Computed values

DFT-PBEsol predicts that SrBrCl (space group #216) has an isotropically averaged linear thermal expansion coefficient (TEC) at 300 K of 25.27 ppm/°C, a Grüneisen constant γ at 300 K of 1.956, a molar heat capacity at constant pressure and 300 K of 76.14 J/(mol K) and an absolute entropy at 298.15 K of 129.27 J/(mol K).
DFT-PBEsol predicts that B2 ScRu (space group Pm-3m) has an isotropically averaged linear thermal expansion coefficient (TEC) at 300 K of 8.962 ppm/°C, a Grüneisen constant γ at 300 K of 1.685, a molar heat capacity at constant pressure and 300 K of 48.52 J/(mol K) and an absolute entropy at 298.15 K of 63.20 J/(mol K).
DFT (r2SCAN) predicts that Cu2Ga2SeS3 (space group C2) has an isotropically averaged linear thermal expansion coefficient (TEC) at 300 K of 8.820 ppm/°C, a Grüneisen constant γ at 300 K of 1.099, a molar heat capacity at constant pressure and 300 K of 183.28 J/(mol K) and an absolute entropy at 298.15 K of 248.56 J/(mol K).
In the lab, CsBr (Pm-3m) shows a linear thermal expansion coefficient of 47.9 10⁻⁶/K (293 to 323 K), a Grüneisen parameter of 2 (CsCl structure, high-temperature limit), a heat capacity of 52.9 J/(mol K) (298 K) and a standard entropy of 117 J/(mol K) (cubic). DFT-PBEsol predicts that CsCl-type CsBr has an isotropically averaged linear thermal expansion coefficient (TEC) at 300 K of 49.94 ppm/°C, a Grüneisen constant γ at 300 K of 2.220, a molar heat capacity at constant pressure and 300 K of 54.46 J/(mol K) and an absolute entropy at 298.15 K of 114.20 J/(mol K).
PET-OMAD-S (machine-learned potential) predicts that CsCl-type PdCu has an isotropically averaged linear thermal expansion coefficient (TEC) at 300 K of 14.07 ppm/°C, a Grüneisen constant γ at 300 K of 2.340, a molar heat capacity at constant pressure and 300 K of 48.76 J/(mol K) and an absolute entropy at 298.15 K of 69.70 J/(mol K).
DFT-PBEsol gives TiNiGe half-Heusler an isotropically averaged linear thermal expansion coefficient (TEC) at 300 K of 7.988 ppm/°C, a Grüneisen constant γ at 300 K of 1.498, a molar heat capacity at constant pressure and 300 K of 68.31 J/(mol K) and an absolute entropy at 298.15 K of 76.20 J/(mol K).
PET-OMAD-S (machine-learned potential) gives CsCl-type YCu an isotropically averaged linear thermal expansion coefficient (TEC) at 300 K of 14.59 ppm/°C, a Grüneisen constant γ at 300 K of 1.575, a molar heat capacity at constant pressure and 300 K of 49.64 J/(mol K) and an absolute entropy at 298.15 K of 84.68 J/(mol K).
PET-OMAD-S (machine-learned potential) predicts that Zr2AlB6 (space group R-3m) has an isotropically averaged linear thermal expansion coefficient (TEC) at 300 K of 5.250 ppm/°C, a Grüneisen constant γ at 300 K of 1.171, a molar heat capacity at constant pressure and 300 K of 147.15 J/(mol K) and an absolute entropy at 298.15 K of 116.55 J/(mol K).
DFT-PBEsol predicts that Ti₄Pt₄SnSi₃ (space group #215) has an isotropically averaged linear thermal expansion coefficient (TEC) at 300 K of 6.641 ppm/°C, a Grüneisen constant γ at 300 K of 1.587, a molar heat capacity at constant pressure and 300 K of 273.2 J/(mol K), an absolute entropy at 298.15 K of 334.7 J/(mol K) and a ne − no of 0.000.
PET-OMAD-S (machine-learned potential) predicts that Pd₂SO (space group #69) has an isotropically averaged linear thermal expansion coefficient (TEC) at 300 K of 9.574 ppm/°C, a Grüneisen constant γ at 300 K of 1.288, a molar heat capacity at constant pressure and 300 K of 85.56 J/(mol K) and an absolute entropy at 298.15 K of 103.64 J/(mol K).
PET-OMAD-S (machine-learned potential) gives Mo₆SnPt (space group #200) an isotropically averaged linear thermal expansion coefficient (TEC) at 300 K of 6.492 ppm/°C, a Grüneisen constant γ at 300 K of 1.949, a molar heat capacity at constant pressure and 300 K of 188.96 J/(mol K) and an absolute entropy at 298.15 K of 246.48 J/(mol K).
DFT (r2SCAN) predicts that Be6Te5O (space group P31m) has an isotropically averaged linear thermal expansion coefficient (TEC) at 300 K of 8.771 ppm/°C, a Grüneisen constant γ at 300 K of 1.075, a molar heat capacity at constant pressure and 300 K of 243.8 J/(mol K) and an absolute entropy at 298.15 K of 284.9 J/(mol K).